Computed values

hybrid DFT (HSE06) run on Hf2SiC (P63/mmc), on the lattice of Hf2SiN (remark: without LO-TO splitting) finished: highest zone-center phonon = 630 cm-1
r2SCAN+rVV10 run on BaAg2SiTe3Se (Cm) (remark: without LO-TO splitting) finished: highest zone-center phonon = 400 cm-1